Q: What does DFT (r2SCAN) give for orthorhombic InScTe3 (space group Cmc21)?
A: The modulus of elasticity in shear is 11 GPa and the Young's modulus is 28 GPa.

Task: estimate the DFT (r2SCAN) result for tetragonal GePt2 (space group I4/mmm).
Answer: bulk modulus B 198 GPa

Q: What does DFT (r2SCAN) give for monoclinic AuPd2Pt4 (space group C2/m)?
A: The unscreened free-carrier plasma energy ħω_p is 5.00 eV, the minimum unscreened plasma energy over polarizations is 4.35 eV, the −ε′/ε″ (633 nm) is 1.1, the fraction of incident sunlight absorbed by an opaque specimen is 22 %, the daylight transmittance of a 10 nm film is 20 % and the spectral extent of optical hyperbolicity is 0.00 eV.

Task: estimate the DFT (r2SCAN) result for Y5Al2 (space group Ibam).
Answer: average volume of yttrium atoms by Bader partitioning 22.5 Å³ and average volume of aluminum atoms by Bader partitioning 42.1 Å³

Task: estimate the PBE0 result for BeZnS2 (space group P-4m2) (+1.5% biaxial strain in the (001) plane).
Answer: calculated minimum vertical band gap 4.894 eV

Q: What does hybrid DFT (HSE06) give for rhombohedral Hg2ILiO6 (space group R-3)?
A: The calculated band gap is 2.18 eV.

Task: estimate the DFT (r2SCAN) result for orthorhombic sodium monouranate (Na2UO4) (space group Cmmm).
Answer: hole effective mass along [001] 3.6 m_e, effective mass of holes in the b direction 4.9 m_e and a-axis hole effective mass 13 m_e

Q: What does DFT (r2SCAN) give for Pt7Ag3 (space group Amm2)?
A: The ⟨ε2^inter⟩ (800–2500 nm) is 71.

Q: What does DFT (PBEsol) give for the trigonal Al2Mg3Pd4(11-20) surface (space group P-3m1) (thickness t = 8.7 Å)?
A: The electron work function is 4.21 eV.

Task: estimate the DFT (r2SCAN) result for Ta3Mn8In (space group P3m1).
Answer: dNN(Mn–Mn) 2.41 angstrom, nearest-neighbour Ta–Mn distance 2.85 angstrom and nearest-neighbour Mn–In distance 2.90 angstrom

Q: What does DFT (r2SCAN) give for the (100) surface of Sc2RhB6 (space group Pbam) (ending in B over B and Rh)?
A: The electron work function is 4.79 eV.

Task: estimate the DFT (r2SCAN) result for Mn2Co2NiPtAl2 (space group P-4m2).
Answer: real part of the relative permittivity at 633 nm 12 and ε2 at 633 nm 17

Q: What does r2SCAN shifted to the HSE06 gap give for monoclinic BaCuH4K (space group P21/m)?
A: The photon energy at which the direct absorption coefficient reaches 1 μm⁻¹ is 3.40 eV, the calculated excess of the optical onset over the energy gap is 0.31 eV, the photon energy at which the direct absorption coefficient reaches 10 μm⁻¹ is 3.61 eV, the direct contribution to the absorption coefficient at 589 nm is 0.00 per μm and the limiting efficiency of a 0.5-micrometre-thick solar cell based on the direct absorption spectrum is 1.5 %.

Task: estimate the r2SCAN+U result for trigonal BaF6FeLi (space group P312).
Answer: net magnetic moment μ 0.56 Bohr magnetons per atom

Task: estimate the r2SCAN+rVV10 result for triclinic BrMoSe4 (space group P-1).
Answer: energy above the ground-state hull 0.0 meV atom⁻¹, cohesive energy per atom 3.49 eV per atom and crystal density 5.36 g/cm3

Task: estimate the DFT (r2SCAN) result for monoclinic NiP2 (space group C2/c) (at 600 K).
Answer: κL ∥ a (within one 100 nm grain) 8.1 W/(m·K), phonon thermal conductivity in the b direction inside one 100 nm grain 14 W/(m·K) and intragranular κ_lat along the c axis (grain size 100 nm) 16 W/(m·K)